First-principles data

O3-NaTiO$_2$ / r2SCAN meta-GGA / mean interband contribution to Im ε between 800 and 2500 nm: 3.0 / average C$_{abs}$/V of a small sphere in water (λ = 700–1350 nm): 28.9 μm² per μm³ / average C$_{abs}$/V of a small sphere in water (λ = 400–700 nm): 2.8 μm² per μm³